First-principles data

MnPd3Cu4 (space group Im-3m)
functional: r²SCAN
cell volume V: 211.7 Å³
number of atoms in the cell: 16

KCa6Bi2SeCl5 (space group I4mm)
functional: r²SCAN
cell volume V (30 atoms): 908.1 Å³

La3Al3TlSn2 (space group Cm)
functional: r²SCAN
cell volume V: 491.8 Å³
number of formula units Z: 2
volume per atom: 27.32 Å³

KCa2YO4 (space group Cmmm)
functional: r²SCAN+rVV10
cell volume V (16 atoms): 234.7 Å³

TiCr4C5 (space group R-3m)
functional: GGA-PBEsol
cell volume V (hexagonal axes, Z = 3): 257.5 Å³
volume per atom: 8.583 Å³

MoRu3 (space group P-6m2)
functional: GGA-PBEsol
cell volume V: 55.26 Å³
number of formula units Z: 1
volume per atom: 13.82 Å³

Cs3GeSb3 (space group Cm)
functional: r²SCAN
cell volume V: 600.3 Å³
number of atoms in the cell: 14
volume per atom: 42.88 Å³

Al2Se3 (space group R-3c)
functional: GGA-PBEsol
cell volume V (hexagonal axes): 611.3 Å³
number of formula units Z: 6

MgRuVO6 (space group P-42_1m)
functional: r²SCAN
cell volume V (Z = 2): 185.9 Å³

ordered ZnS0.5Se0.5 (space group R3m)
functional: PET-MAD-S 1.6 (machine-learned potential)
cell volume V (hexagonal axes): 253.6 Å³
number of atoms in the cell: 12

SrPbSe2 (space group R-3m)
functional: GGA-PBEsol
cell volume V (hexagonal axes, 12 atoms): 350.9 Å³

CdB2 (space group P6/mmm)
functional: BEEF-vdW
remark: doubtful: it relaxed to a cell whose proportions differ from the given one's by over 8%
cell volume V: 34.91 Å³
number of formula units Z: 1
volume per atom: 11.64 Å³

CaMgF4 (space group I41/a)
functional: SevenNet-0 (machine-learned potential)
cell volume V (Z = 4): 310.9 Å³

SiC (space group Imm2)
functional: GGA-PBEsol
cell volume V (Z = 4): 89.96 Å³

VRuFe2 (space group P4/mmm)
functional: MS1
remark: doubtful
cell volume V (Z = 1): 48.29 Å³

Nd3Fe3Ge7 (space group Amm2)
functional: GGA-PBE
cell volume V (Z = 2): 494.0 Å³